DFT results

[r²SCAN] tetragonal Ba2PdPt3As4 [P-4m2, No. 115]: nearest neighbours (Pt–As) = 2.54 Å, nearest neighbours (Pd–As) = 2.62 Å, nearest neighbours (Ba–As) = 3.39 Å
[r²SCAN] monoclinic Ba3Ag2Si4 [C2/m, No. 12]: nearest neighbours (Si–Si) = 2.32 Å, nearest neighbours (Ag–Si) = 2.55 Å, nearest neighbours (Ba–Si) = 3.48 Å, nearest neighbours (Ba–Ag) = 3.51 Å
[r²SCAN+rVV10] orthorhombic C2H10N2S4W [P212121, No. 19]: nearest neighbours (N–H) = 1.03 Å, nearest neighbours (H–C) = 1.09 Å, nearest neighbours (W–S) = 2.19 Å
[r²SCAN] hexagonal Tb2OSeF2 [P63/m, No. 176]: nearest neighbours (Tb–O) = 2.26 Å, nearest neighbours (Tb–F) = 2.35 Å, nearest neighbours (Tb–Se) = 3.03 Å